First-principles data

When AlSb (zincblende, F-43m) is measured, the work function is 4.86 eV.
Q: What does HSE06 give for the (010) facet of monoclinic aluminum antimonide [Cm, No. 8] (slab thickness = 8.0 Å)?
A: The work function is 4.51 eV.